Calculations on SrSb2O4 in C2/m (at 300 K) with r2SCAN+rVV10 yield a frequency below which heat is carried in 100 nm grains (50%) of 59 cm-1 and a frequency below which heat is carried in 100 nm grains (90%) of 383 cm-1.

With DD-RSH-CAM, we obtain for Vac_Se in zinc-blende magnesium selenide (remark: further charges may be stable) a transition level above valence band (+2/0) of 2.77 eV, a transition level below conduction band (+2/0) of 1.85 eV, a transition level above valence band (0/-1) of 4.55 eV and a transition level below conduction band (0/-1) of 0.08 eV.

With r2SCAN, we obtain for Ti2Si2Se in P4/nmm, #129 a density of 4.48 g/cm³, an energy above competing phases of 298 meV/atom, a cohesive energy of 4.82 eV/atom and a states at Fermi level of 0.41 per eV per atom.

Calculations on Zn3MnFe8S16 in P-42_1c, #114 with r2SCAN yield a shear modulus of 21 GPa and a Young's modulus of 54 GPa.

Calculations on neutral Zr_i in SnZrO3 in R-3, #148 (40-atom simulation cell, with respect to the elemental phases) with r2SCAN+rVV10 yield a formation energy of -1.53 eV.

Calculations on Pr_Ca in CaGa2O4 (calcium gallate) in Pna2_1, #33 (4a site at (0.11, 0.0, 0)) with HSE06 (remark: 4f levels left out) yield a transition level above valence band (+1/0) of 4.83 eV and a transition level below conduction band (+1/0) of 0.04 eV.

Calculations on Rb3CmO4 in P2/c, #13 with r2SCAN yield an effective density of valence states at 300 K of 1.3e+20 per cm³, a distance to the next valence band of its spin of 0.39 eV and a distance to the valence top of the other spin of 1.05 eV.

Calculations on KBaNpS4 in I4mm, #107 with r2SCAN+rVV10 yield an electrons per atom (filled shells, K 3p) of 6.0, a band centre from the valence band top (filled shells, K 3p) of -13.33 eV, an electrons per atom (filled shells, Ba 5p) of 6.0, a band centre from the valence band top (filled shells, Ba 5p) of -12.84 eV, an electrons per atom (filled shells, Np 6d) of 2.8 and an electrons per atom (filled shells, Np 5f) of 3.9.

With r2SCAN, we obtain for Ti2V2Ga in C2/m, #12 an electrons per atom (filled shells, Ti 3d) of 2.9, a band centre from the Fermi level (filled shells, Ti 3d) of -1.62 eV, an electrons per atom (filled shells, V 3d) of 3.9, a band centre from the Fermi level (filled shells, V 3d) of -1.54 eV, an electrons per atom (filled shells, Ga 4s) of 1.2 and a band centre from the Fermi level (filled shells, Ga 4s) of -6.89 eV.

Calculations on cubic Laves phase EuRh2 with BEEF-vdW yield a density of states within about 0.2 eV of the Fermi level of 2.661 states/eV per atom, a spin polarisation near the Fermi level of 75.08 % and a largest spin moment on one atom of 6.511 μB.

With r2SCAN+U, we obtain for CoSc2IrO8 in Cmmm, #65 (at T = 600 K) a cubic forces at classical thermal displacements percent of harmonic of 21, a four phonon percent of heat carrying phonons scattering of 12 and a tunnelling percent of conductivity of 12.

Calculations on α-N in Pa-3 (at 3 GPa) with r2SCAN+D3(BJ) (remark: doubtful: the result may have an error that comes from the set-up or the analysis) yield a lowest optical phonon at the zone centre (negative if imaginary) of 51.80 cm⁻¹.